Computed values

Task: estimate the r2SCAN+rVV10 result for YAs3S6 (space group P21/m).
Answer: hull distance 43 meV atom⁻¹, cohesive energy per atom 3.89 eV atom⁻¹ and crystal density 3.76 g/cc

Task: estimate the r2SCAN+U result for Mg6NiCoO8 (space group P4/mmm).
Answer: atomic volume 9.3 A^3/atom

Task: estimate the r2SCAN result for NbO(AsO4) (space group Pnma).
Answer: bulk/shear modulus ratio 2.86, speed of longitudinal sound waves 6.78 km/s, transverse sound velocity 3.31 km/s, mean acoustic wave velocity 3.72 km/s, θD 441 K and minimal lattice thermal conductivity (k_min) 1.2 W/(m·K)

Q: What does r2SCAN+rVV10 give for Y4Sb2PS (space group P2/m) (remark: metallic, and in good metals electrons carry most of the heat)?
A: The bulk/shear modulus ratio is 1.53, the speed of longitudinal sound waves is 5.22 km/s, the transverse sound velocity is 3.09 km/s, the mean acoustic wave velocity is 3.42 km/s, the θD is 346 K and the minimal lattice thermal conductivity (k_min) is 0.73 W/(m·K).

Q: What does PBEsol give for Ag2InGaTe4 (space group I-42m)?
A: The frequency of the lowest Γ-point optical mode (negative values denote imaginary frequencies) is 33.25 cm⁻¹, the average lattice thermal conductivity at 300 K is 2.372 W/(m·K), the κL perpendicular to c at 300 K is 2.532 W/(m·K), the lattice contribution to the c-axis thermal conductivity at 300 K is 2.051 W/(m·K) and the average κL at 300 K (isotopically pure) is 2.387 W/(m·K).

Q: What does r2SCAN give for MnP-type PtGe?
A: The L* (CIELAB colour) is 76, the a* coordinate in CIELAB color space is -1, the b* coordinate in CIELAB colour space is -4 and the metric chroma C*ab is 4.

Q: What does r2SCAN with HSE06 band edges give for an aluminum atom occupying a magnesium lattice site (Al_Mg) in Li2MgSi (space group P-43m) (3c site (0, 0.5, 0.5))?
A: The ε(1+/0) − Ev is 0.48 eV and the Ec − ε(1+/0) is 0.02 eV.

Task: estimate the r2SCAN + spin-orbit coupling result for electrons in the conduction band of L-Mg2NF.
Answer: maximum power factor per unit relaxation time (PF/τ) at 300 K 2.3 ×10¹⁰ W/(m K² s), maximum power factor per unit relaxation time (PF/τ) at 600 K 6.3 ×10¹⁰ W/(m K² s) and maximum power factor per unit relaxation time (PF/τ) at 900 K 11 ×10¹⁰ W/(m K² s)